Calculated properties

crystal  symmetry  theory  colour CIELAB (L*)  colour CIELAB (a*)  colour CIELAB (b*)  colour CIELAB (C*)
HfPtGa5  P4/mmm  r2SCAN  81  4  2  4
cubic BaCuGe  P2₁3  r2SCAN  75  -3  0.00  3
tetragonal Ni₄AgZn₅  P4/mmm  r2SCAN  79  2  15  15
trigonal Sr₃AlTi₂O₉  P3̄m1  r2SCAN  41  -1  -6  6